orthorhombic Sr(N3)2 (strontium diazide) (space group Fddd, no. 70) / r2SCAN / magnetic moment per formula unit 0.00 μB
hexagonal ZrN (zirconium(III) nitride) (space group P6_3/mmc, no. 194) / r²SCAN+rVV10 / magnetic moment per formula unit 0.00 μB
Mn2Co4TlGa (space group R-3m) / r2SCAN (remark: another spin order may be lower) / magnetic moment per formula unit 11.01 μB
triclinic CaGdThP3O12 (space group P1, no. 1) / r2SCAN (remark: the magnetic order is undecided) / magnetic moment per formula unit 7.00 μB
orthorhombic NpCePO (space group Cmc2_1, no. 36) / r²SCAN+rVV10 / magnetic moment per formula unit 5.73 μB
triclinic NaAgCu2O4 (sodium silver copper oxide) (space group P-1, no. 2) / r²SCAN+U / magnetic moment per formula unit 0.00 μB
orthorhombic Rb2GaSb2 (rubidium gallium antimonide) (space group Pnma, no. 62) / r²SCAN+rVV10 / magnetic moment per formula unit 0.00 μB
tetragonal Cu2AgLaCa2O6 (space group P4/mmm, no. 123) / r2SCAN / magnetic moment per formula unit 0.00 μB
CaFeO2 (space group R-3m) / r2SCAN / magnetic moment per formula unit 0.00 μB
rhombohedral Y4N3 (yttrium nitride) (space group R-3m, no. 166) / r²SCAN+rVV10 / magnetic moment per formula unit 0.00 μB
rock-salt europous oxide / HSEsol / magnetic moment per formula unit 7.00 μB
Cu2BeGeTe4 (space group I-42m) / r2SCAN / magnetic moment per formula unit 0.00 μB
monoclinic PbHgBr4 (lead mercury bromide) (space group C2/m, no. 12) / rev-vdW-DF2 / magnetic moment per formula unit 0.00 μB
hexagonal Y-Mn-Ni-Al compound YMnNi2Al2 (space group P6/mmm, no. 191) / PBE / magnetic moment per formula unit 2.78 μB
tetragonal EuFCl (space group P4/nmm, no. 129) / PBEsol / magnetic moment per formula unit 7.00 μB
triclinic Na2MnAuBr6 (sodium manganese gold bromide) (space group P1, no. 1) / r²SCAN+U+rVV10 / magnetic moment per formula unit 4.0 μB
AlRuO4 (space group P21/c) / r2SCAN / magnetic moment per formula unit 0.00 μB
tetragonal MgBa2H2O2 (space group I4/mmm, no. 139) / HSE06 / magnetic moment per formula unit 0.00 μB
tetragonal V-Fe-Al compound V2Fe3Al (space group P4/mmm, no. 123) / AM05 (remark: other calculations of this phase find no net moment) / magnetic moment per formula unit 0.70 μB
trigonal RbLiMg2I6 (rubidium lithium magnesium iodide) (space group P-31m, no. 162) / r²SCAN+rVV10 / magnetic moment per formula unit 0.00 μB
vacancy-ordered double perovskite cesium hexachloroplatinate(IV) (space group Fm-3m, no. 225) / r2SCAN / magnetic moment per formula unit 0.00 μB
trigonal Ir-Cu-Sn compound IrCuSn2 (space group P-3m1, no. 164) / r²SCAN+rVV10 / magnetic moment per formula unit 0.00 μB
UB2 (space group P6/mmm) / r²SCAN-L / magnetic moment per formula unit 0.00 μB
Lu2S3 (space group R-3c) / r2SCAN / magnetic moment per formula unit 0.00 μB
tetragonal La2SmO4Br (space group P4/mmm, no. 123) / PBEsol (remark: another spin order may be lower) / magnetic moment per formula unit 5.00 μB
orthorhombic LaV3O9 (lanthanum vanadium oxide) (space group C222_1, no. 20) / r2SCAN / magnetic moment per formula unit 0.00 μB
tetragonal Sc2La2BaSi2S (space group P4/mmm, no. 123) / r2SCAN / magnetic moment per formula unit 1.8 μB
tetragonal MgEu2Si2O7 (space group P-42_1m, no. 113) / r2SCAN (remark: the magnetic order is undecided) / magnetic moment per formula unit 14.00 μB
monoclinic NbVSi4 (niobium vanadium silicide) (space group P2, no. 3) / r2SCAN / magnetic moment per formula unit 0.00 μB
FeNi5 (space group Cmmm) / r²SCAN+rVV10 / magnetic moment per formula unit 6.45 μB
rhombohedral Y2FeS4 (yttrium iron sulfide) (space group R-3m, no. 166) / r²SCAN+rVV10 (remark: the magnetic order is undecided) / magnetic moment per formula unit 4.00 μB
cubic Zr-Sn compound Zr3Sn (space group Pm-3m, no. 221) / r2SCAN / magnetic moment per formula unit 0.00 μB